## zirconium rhodium aluminum silicide Zr3RhAl3Si2 (#189)
DFT (r2SCAN) results
electrons per atom (filled shells, Si 3p): 3.0
band centre from the Fermi level (filled shells, Si 3p): -3.75 eV

## Rb3NaU2Se6 (C2/m)
r2SCAN+rVV10 results
electrons per atom (filled shells, Rb 4p): 6.0
band centre from the Fermi level (filled shells, Rb 4p): -11.67 eV
electrons per atom (filled shells, U 6d): 2.4
electrons per atom (filled shells, U 5f): 2.9
band centre from the Fermi level (filled shells, U 5f): -1.02 eV
electrons per atom (filled shells, Se 4p): 4.7